With r2SCAN, we obtain for hexagonal yttrium sulfide fluoride (YSF) (space group P-62m) a unit cell volume (Z = 3) of 147.7 Å³.
With PBEsol, we obtain for rhombohedral ordered In0.4Ga0.4Al0.2N (space group R-3m) a unit cell volume (hexagonal axes) of 313.3 Å³, a number of atoms in the cell of 30 and a volume per atom of 10.44 Å³.
With r2SCAN, we obtain for tetragonal Ru3Ta5 (space group P4/mmm) a unit cell volume of 130.3 Å³, a number of atoms in the cell of 8 and a volume per atom of 16.29 Å³.
With CHGNet 0.3.0 (machine-learned potential), we obtain for α-quartz silicon dioxide a unit cell volume (Z = 3) of 124.4 Å³ and a volume per atom of 13.82 Å³.
With r2SCAN, we obtain for SrCo2O4 (space group Pnma) a unit cell volume of 280.6 Å³ and a number of formula units Z of 4.
With PET-OMat-S (machine-learned potential), we obtain for Sc4TiIn5 (space group P4/mmm) a unit cell volume of 218.4 Å³, a number of formula units Z of 1 and a volume per atom of 21.84 Å³.
With PBEsol, we obtain for cubic sodium thallide (NaTl) (space group Fd-3m) a unit cell volume of 418.7 Å³ and a number of atoms in the cell of 16.
With MACE-MPA-0 (machine-learned potential), we obtain for trigonal Ga6NP2As3 (space group P3m1) a unit cell volume of 248.7 Å³ and a number of formula units Z of 1.